First-principles data

At the r²SCAN+rVV10 level, 1T-SnSe2 (P-3m1) (remark: without LO-TO splitting) shows a highest-frequency Γ mode without LO–TO splitting of 250 cm^-1.
According to MACE-MPA-0 (machine-learned potential), Co5PbGe (P4/mmm) (remark: without LO-TO splitting) has a highest-frequency Γ mode without LO–TO splitting of 270 cm^-1.
According to DFT-PBEsol, Ti2Ge5C7 (R3m) (+2.4% biaxial strain in the (0001) plane, other dimensions held) (remark: without LO-TO splitting) has a highest-frequency Γ mode without LO–TO splitting of 734 cm^-1.
According to r²SCAN+rVV10, H4N2NaRb (Pnma) (remark: without LO-TO splitting) has a highest-frequency Γ mode without LO–TO splitting of 3409 cm^-1.
At the rVV10 level, C18H16Cl2N4O2Te2 (P-1) (remark: without LO-TO splitting) shows a highest-frequency Γ mode without LO–TO splitting of 3215 cm^-1.
According to PET-OMat-S (machine-learned potential), In4PbPd6Sn (C2/m) (remark: without LO-TO splitting) has a highest-frequency Γ mode without LO–TO splitting of 163 cm^-1.
According to DFT-PBEsol, CrCsSe2 (R-3m) (remark: without LO-TO splitting) has a highest-frequency Γ mode without LO–TO splitting of 249 cm^-1.
At the DFT-PBEsol level, BaNi4Si4Sr3 (I4mm) (under 2 GPa) (remark: without LO-TO splitting) shows a highest-frequency Γ mode without LO–TO splitting of 364 cm^-1.
According to DFT-r2SCAN, GaPd2Y (P63/mmc) (under 9 GPa) (remark: without LO-TO splitting) has a highest-frequency Γ mode without LO–TO splitting of 216 cm^-1.
According to PET-OMAD-S (machine-learned potential), Ga4In2P3Sb3 (P3m1) (remark: without LO-TO splitting) has a highest-frequency Γ mode without LO–TO splitting of 347 cm^-1.
According to DFT-PBEsol, Cs2I4InNa (P2/m) (+2% equibiaxial strain in (001)) (remark: without LO-TO splitting) has a highest-frequency Γ mode without LO–TO splitting of 105 cm^-1.
According to MACE-MPA-0 (machine-learned potential), Co4NiPd (Amm2) (remark: without LO-TO splitting) has a highest-frequency Γ mode without LO–TO splitting of 257 cm^-1.
At the PET-OMat-S (machine-learned potential) level, Cr2Mg2O7 (C2/m) (remark: without LO-TO splitting) shows a highest-frequency Γ mode without LO–TO splitting of 786 cm^-1.
According to DFT-r2SCAN, Br6Rb3Y (R-3) (remark: without LO-TO splitting) has a highest-frequency Γ mode without LO–TO splitting of 186 cm^-1.
At the DFT-r2SCAN level, AlNTi2 (R3m) (remark: without LO-TO splitting) shows a highest-frequency Γ mode without LO–TO splitting of 601 cm^-1.
According to rVV10, phosphonium bromide (P4/nmm) (remark: without LO-TO splitting) has a highest-frequency Γ mode without LO–TO splitting of 2377 cm^-1.
According to PET-OMAD-S (machine-learned potential), CaHfN2 (I41/amd) (remark: without LO-TO splitting) has a highest-frequency Γ mode without LO–TO splitting of 545 cm^-1.
At the DFT-PBEsol level, Al2Mn5 (R-3m) (remark: doubtful; without LO-TO splitting) shows a highest-frequency Γ mode without LO–TO splitting of 427 cm^-1.
According to DFT-PBEsol, AuCu4In (Cmmm) (remark: without LO-TO splitting) has a highest-frequency Γ mode without LO–TO splitting of 221 cm^-1.
According to DFT-PBEsol, NaAgGa2S2Te2 (C2) (remark: without LO-TO splitting) has a highest-frequency Γ mode without LO–TO splitting of 338 cm^-1.
According to rVV10, gallium monochloride (Cmcm) (remark: without LO-TO splitting) has a highest-frequency Γ mode without LO–TO splitting of 297 cm^-1.
At the r²SCAN+D3(BJ) level, C10H12N2O8S2 (P-1) (remark: without LO-TO splitting) shows a highest-frequency Γ mode without LO–TO splitting of 3257 cm^-1.
At the DFT-PBEsol level, chalcopyrite MgSiAs2 (I-42d) (remark: without LO-TO splitting) shows a highest-frequency Γ mode without LO–TO splitting of 389 cm^-1.
At the PET-OMat-S (machine-learned potential) level, BaBr6Ca2 (P-31m) (uniaxial ε_[0001] = +2.4%, ε⊥ = 0) (remark: without LO-TO splitting) shows a highest-frequency Γ mode without LO–TO splitting of 194 cm^-1.
According to DFT-PBEsol, sodium hydrosulfide (I4/m) (+2.4% equibiaxial strain in (001)) (remark: without LO-TO splitting) has a highest-frequency Γ mode without LO–TO splitting of 2363 cm^-1.
At the DFT-PBEsol level, chalcopyrite BCuSe2 (remark: without LO-TO splitting) shows a highest-frequency Γ mode without LO–TO splitting of 584 cm^-1.
At the r²SCAN+U level, O3SiV (C2/c) (remark: without LO-TO splitting) shows a highest-frequency Γ mode without LO–TO splitting of 1054 cm^-1.
At the DFT-PBEsol level, ZnCd2Al2Te6 (P1) (remark: without LO-TO splitting) shows a highest-frequency Γ mode without LO–TO splitting of 306 cm^-1.
According to DFT-PBEsol, BiNiPd6 (P4/mmm) (remark: without LO-TO splitting) has a highest-frequency Γ mode without LO–TO splitting of 219 cm^-1.
According to DFT-r2SCAN, BCaMg2N3 (P63/mmc) (-1.5% biaxial (0001) strain at constant perpendicular cell length) (remark: without LO-TO splitting) has a highest-frequency Γ mode without LO–TO splitting of 1802 cm^-1.
According to MACE-MPA-0 (machine-learned potential), Ba3CaCo2O8 (P-3m1) (remark: not the ground state; without LO-TO splitting) has a highest-frequency Γ mode without LO–TO splitting of 745 cm^-1.
According to r²SCAN+rVV10, rock-salt strontium telluride (remark: without LO-TO splitting) has a highest-frequency Γ mode without LO–TO splitting of 122 cm^-1.